InCmS$_3$ (Pmc2$_1$, No. 26); r2SCAN; largest local spin moment inside an integration sphere 6.72 μ_B; ΔE (lowest non-altermagnetic order minus lowest altermagnetic order) -0.4 meV per magnetic atom
CoNb$_2$Ti$_2$ (I4/mmm, No. 139); r2SCAN; largest local spin moment inside an integration sphere 1.41 μ_B
AuCo$_2$Ta (P4/mmm, No. 123); r2SCAN; largest local spin moment inside an integration sphere 1.39 μ_B
Ba2CrHfO6 (I4/mmm); r2SCAN+U; largest local spin moment inside an integration sphere 1.70 μ_B
MoO(PO4) (P-1); r2SCAN+U; largest local spin moment inside an integration sphere 0.43 μ_B
CoNaKBr$_4$ (P2$_1$/m, No. 11); r2SCAN+U+rVV10; largest local spin moment inside an integration sphere 2.59 μ_B
YFe2As2 (I4/mmm); r2SCAN; largest local spin moment inside an integration sphere 2.87 μ_B
TiFeSbO$_6$ (P$\bar{3}$1c, No. 163); r2SCAN+U; largest local spin moment inside an integration sphere 4.10 μ_B; average spin splitting within 1 eV below the valence band maximum 0.033 eV; average spin splitting in the lowest 1 eV of unoccupied states 0.010 eV; ΔE (lowest non-altermagnetic order minus lowest altermagnetic order) 4.5 meV per magnetic atom